{"formula": "delafossite CuGaO2", "sg": "R-3m", "xc": "r2SCAN", "OH* binding free energy ΔG_OH [eV]": 0.56, "overpotential for the oxygen evolution reaction (OER) [V]": 0.80, "Gibbs free energy change for converting adsorbed OH to adsorbed O [eV]": 2.03, "abs(ΔG_O* − ΔG_OH* − 1.6 eV) [eV]": 0.43}